First-principles data

Task: estimate the r2SCAN+U result for Ni2UO2(PO4)2 [C2/m].
Answer: electron density of states mass 35 m_e, effective density of conduction states at 300 K 5.2e+21 per cm³, distance to the next conduction band of its spin 0.03 eV, hole mass 3.2 m_e, hole density of states mass 3.3 m_e and effective density of valence states at 300 K 1.5e+20 per cm³

Task: estimate the r2SCAN+rVV10 result for Ba3SiS5 [Pnma].
Answer: electron density of states mass 0.88 m_e, effective density of conduction states at 300 K 2.1e+19 per cm³, distance to the next conduction band 0.00 eV, hole mass 3.7 m_e, hole density of states mass 5.0 m_e and effective density of valence states at 300 K 2.8e+20 per cm³

Task: estimate the r2SCAN+rVV10 result for Na6CdBr2Cl6 [Fm-3m].
Answer: electron density of states mass 0.49 m_e, effective density of conduction states at 300 K 8.6e+18 per cm³, distance to the next conduction band 1.67 eV, hole mass 4.1 m_e, hole density of states mass 12 m_e and effective density of valence states at 300 K 1.1e+21 per cm³

Q: What does r2SCAN+U give for CoGe2F6 [C2/c]?
A: The electron density of states mass is 13 m_e, the effective density of conduction states at 300 K is 1.2e+21 per cm³, the distance to the next conduction band of its spin is 0.00 eV, the distance to the conduction bottom of the other spin is 0.73 eV, the hole mass is 7.8 m_e and the hole density of states mass is 8.8 m_e.

Q: What does r2SCAN+rVV10 give for CsUPo2 [P63/mmc]?
A: The electron density of states mass is 0.65 m_e, the effective density of conduction states at 300 K is 1.3e+19 per cm³, the distance to the next conduction band of its spin is 0.16 eV, the distance to the conduction bottom of the other spin is 0.42 eV, the hole mass is 2.3 m_e and the hole density of states mass is 4.6 m_e.

Q: What does r2SCAN+rVV10 give for Ca2PbUS6 [R3]?
A: The electron density of states mass is 35 m_e, the effective density of conduction states at 300 K is 5.1e+21 per cm³, the distance to the next conduction band is 0.22 eV, the hole mass is 1.2 m_e, the hole density of states mass is 1.1 m_e and the effective density of valence states at 300 K is 2.8e+19 per cm³.

Q: What does r2SCAN+rVV10 give for RbGdZnS3 [Cmcm]?
A: The electron density of states mass is 1.6 m_e, the effective density of conduction states at 300 K is 5.2e+19 per cm³, the distance to the next conduction band of its spin is 0.02 eV, the hole mass is 1.0 m_e, the hole density of states mass is 1.8 m_e and the effective density of valence states at 300 K is 6.2e+19 per cm³.

Task: estimate the r2SCAN+U result for CdMn2SnO6 [R3].
Answer: electron density of states mass 3.2 m_e, effective density of conduction states at 300 K 1.5e+20 per cm³, distance to the next conduction band of its spin 0.56 eV, distance to the conduction bottom of the other spin 0.96 eV, hole mass 1.1 m_e and hole density of states mass 2.1 m_e

Q: What does DFT (r2SCAN) give for kurgantaite (SrCaB5O9Cl·H2O)?
A: The electron density of states mass is 0.55 m_e, the effective density of conduction states at 300 K is 1e+19 per cm³, the distance to the next conduction band is 1.00 eV, the hole mass is 4.5 m_e, the hole density of states mass is 6.6 m_e and the effective density of valence states at 300 K is 4.3e+20 per cm³.

Task: estimate the r2SCAN+rVV10 result for CsNbS6 [Cc].
Answer: electron density of states mass 4.4 m_e, effective density of conduction states at 300 K 2.3e+20 per cm³, distance to the next conduction band 0.04 eV, hole mass 6.9 m_e, hole density of states mass 9.9 m_e and effective density of valence states at 300 K 7.9e+20 per cm³

Q: What does DFT (r2SCAN) give for Rb2NaPuO4 [P2/m]?
A: The electron density of states mass is 17 m_e, the effective density of conduction states at 300 K is 1.7e+21 per cm³, the distance to the next conduction band of its spin is 0.19 eV, the hole mass is 7.6 m_e, the hole density of states mass is 10 m_e and the effective density of valence states at 300 K is 8e+20 per cm³.

Q: What does r2SCAN+rVV10 give for Tl3InBr4 [I4/mmm]?
A: The electron density of states mass is 0.62 m_e, the effective density of conduction states at 300 K is 1.2e+19 per cm³, the distance to the next conduction band is 0.01 eV, the hole mass is 0.36 m_e, the hole density of states mass is 0.55 m_e and the effective density of valence states at 300 K is 1e+19 per cm³.